Simulation summary

SnGe6Se3Te4 (R3m) by HSE06 → calculated smallest direct gap 0.644 eV
Hf₂Bi (C2/m) by r2SCAN → density 13.34 g/cm³, energy above competing phases -27 meV/atom, cohesive energy 5.21 eV/atom, states at Fermi level 0.39 per eV per atom
Au₂Al₂SSe₃ (C2) by PBEsol (remark: doubtful) → hole mass (harmonic mean over directions) 0.902 m_e
calcium thiosilicate (Ca₂SiS₄) (Fddd) by r2SCAN → electrons per atom (filled shells, Si 3p) 2.2, electrons per atom (filled shells, S 3p) 5.0, band centre from the valence band top (filled shells, S 3p) -1.94 eV
Ti₃Pd₁₂Al (P4/mmm) by r2SCAN → states at the Fermi level 0.17 per eV per atom
TiCuSiP (P4/nmm) by r2SCAN → states at the Fermi level per eV per atom of its element (Ti 3d) 0.50, states at the Fermi level per eV per atom of its element (Cu 3d) 0.050, states at the Fermi level per eV per atom of its element (Si 3p) 0.11, states at the Fermi level per eV per atom of its element (P 3p) 0.12
WMo₁₄Al (P4/mmm) by r2SCAN → nearest neighbours (Mo–Mo) 2.70 Å, nearest neighbours (W–Mo) 2.72 Å, nearest neighbours (Mo–Al) 2.75 Å
ilmenite magnesium titanium trioxide, (011̄2) face, O termination above O and MgTi by r2SCAN → outer atoms move out from slab middle (O) -0.05 Å